Computed values

| Formula | Symmetry | Method | Magnetic moment [μB per formula unit] |
|---|---|---|---|
| NaSrRu8O16 | P4/m | DFT (r2SCAN) | 2.67 |